Computed values

- rocksalt ThC: r2SCAN colour CIELAB (L*) 70, colour CIELAB (a*) 0.00, colour CIELAB (b*) 14, colour CIELAB (C*) 14
- intermetallic Pt2AgZn2 (P4/mbm): r2SCAN colour CIELAB (L*) 81, colour CIELAB (a*) 3, colour CIELAB (b*) 3, colour CIELAB (C*) 5
- Cu6MgO8 (copper magnesium oxide) (Fm-3m): r2SCAN colour CIELAB (L*) 59, colour CIELAB (a*) 1, colour CIELAB (b*) 2, colour CIELAB (C*) 2
- intermetallic NiPd4In5 (P4/mmm): r2SCAN colour CIELAB (L*) 73, colour CIELAB (a*) 0.00, colour CIELAB (b*) 1, colour CIELAB (C*) 1